CuAg [P-6m2]
functional: DFT (LDA)
unit cell volume: 27.35 Å³
number of formula units Z: 1

Y2CdCu [#123]
functional: DFT (LDA)
unit cell volume (Z = 1): 87.90 Å³
volume per atom: 21.97 Å³